Calculated properties

crystal  space group  functional  remark  result
Y₂Se₃  C2/m  r2SCAN meta-GGA  -  volume of the conventional unit cell 578.8 Å³; number of atoms in the cell 20
ordered PdSe₀.₅Te₀.₅  P6̄m2  SevenNet-l3i5 (machine-learned potential)  -  volume of the unit cell (4 atoms) 82.73 Å³
CdZnTiSe₄  I4̄  r2SCAN meta-GGA  -  unit cell volume 373.4 Å³; number of formula units Z 2
NaCuO₂  Pmmn  r2SCAN+U+rVV10  -  unit cell volume 85.92 Å³; number of formula units Z 2
NbPtNi₄  F4̄3m  SevenNet-0 (machine-learned potential)  -  volume of the conventional unit cell 299.7 Å³; number of formula units Z 4
Ag₂Cr₂USe₆  C2/m  r2SCAN meta-GGA  -  volume of the conventional unit cell 499.4 Å³; number of atoms in the cell 22; volume per atom 22.70 Å³
CrPt₆Tl  P4/mmm  OFR2  -  cell volume V 124.4 Å³; number of formula units Z 1; volume per atom 15.55 Å³
Tb₄Mg₃Co₂  P2/m  r2SCAN meta-GGA  -  unit-cell volume (9 atoms) 217.0 Å³
GeSe  R3̄m  r2SCAN+D4  -  conventional cell volume (hexagonal axes, 12 atoms) 287.9 Å³
Rh₆Sn₄B  P6̄m2  r2SCAN meta-GGA  -  conventional cell volume 189.4 Å³; number of atoms in the cell 11
Li19Nb3Ru2Te6  P4mm  DFT (PBEsol)  -  conventional cell volume (60 atoms) 1213 Å³; volume per atom 20.22 Å³
Pd₃AuIn  C2/c  HSE06 hybrid DFT  -  unit cell volume (Z = 4) 326.8 Å³
C₆H₁₄Cl₄CoN₂  P2₁/c  r2SCAN+D3(BJ)  -  volume of the unit cell 1128 Å³; number of formula units Z 4
ZB GaAs  -  GFN1-xTB (tight binding)  -  unit cell volume 192.8 Å³; number of atoms in the cell 8
Ca₂RhIr₃P₄  P4̄m2  r2SCAN meta-GGA  -  unit cell volume 161.4 Å³; number of atoms in the cell 10
BaCd₂AuZn  I4mm  r2SCAN+rVV10  -  unit cell volume (10 atoms) 247.8 Å³
Sr₄Bi₂S  I4/mmm  r2SCAN meta-GGA  -  cell volume (Z = 2) 532.0 Å³
Y₅Ag  P4/mmm  DFT-LDA  -  cell volume V 162.4 Å³; number of formula units Z 1
MgCd₂Hg₂Se₅  I4̄m2  DFT (PBEsol)  doubtful: it relaxed to a cell whose proportions differ from the given one's by over 8%  cell volume V (20 atoms) 562.2 Å³
Ni₈Mg  I4/mmm  HISS  doubtful  volume of the unit cell 226.8 Å³; number of atoms in the cell 18
FeGaO3  P63/mmc  DFT (PBEsol)  not the ground state  volume of the unit cell (10 atoms) 104.5 Å³
ordered Cd₀.₇₅Zn₀.₂₅Te  P4̄m2  DFT-LDA  -  cell volume (8 atoms) 251.1 Å³
Pb2CaSnTe4  P2/m  DFT (PBEsol)  -  conventional cell volume 259.7 Å³; number of atoms in the cell 8; volume per atom 32.47 Å³
InAlTe₂  Cm  HSE06 hybrid DFT  -  conventional cell volume 520.4 Å³; number of formula units Z 4
MnRhO4  P21/c  r2SCAN+U  -  conventional cell volume (12 atoms) 118.0 Å³
NaAlSnP₂  P3m1  r2SCAN+rVV10  -  volume of the unit cell (5 atoms) 118.4 Å³
Sm₄V₃B₆  R3̄m  DFT (PBE)  -  unit-cell volume (hexagonal axes) 577.2 Å³; number of formula units Z 3; volume per atom 14.80 Å³
WC-type MoN  P6̄m2  r2SCAN meta-GGA  -  cell volume V 20.15 Å³; number of atoms in the cell 2
S  P21/c  PET-OMat-S+D3(BJ) (machine-learned potential)  -  unit cell volume 648.2 Å³; number of atoms in the cell 28
PbBi₂S₂Te₂  R3m  rev-vdW-DF2  -  unit cell volume (hexagonal axes, Z = 3) 620.4 Å³
CdInTeSe  P4/mmm  PBE+D4  -  cell volume V (4 atoms) 105.0 Å³
Zn₂GeO₄  Imma  HISS  -  cell volume V (Z = 4) 287.4 Å³